Simulation summary

We ran r²SCAN+U on NiV₃O₈ (P1) (300 K) and found that its lattice thermal conductivity (κ_l) along [100] is 5.4 W/(m·K), its lattice thermal conductivity κ_l in the b direction is 4.4 W/(m·K) and its lattice thermal conductivity κ_l in the c direction is 4.4 W/(m·K).
We ran HSE06 on a randomly mixed alloy of HfS₁.₄₈₁Te₀.₅₁₉ (P3̄m1) and found that its separation between the VBM and the conduction-band M valley is 1.16 eV and its energy gap E_g from the VBM to the CB valley at k ≈ (0, 0.29, 0.26) is 1.32 eV.